Calculated properties

compound	symmetry	system	method	longest V–neighbour distance in the first coordination sphere [angstrom]	average strain perpendicular to the loading direction [%]
WV2C	Cmcm	+1% uniaxial strain along [100]	r2SCAN	2.399	-0.323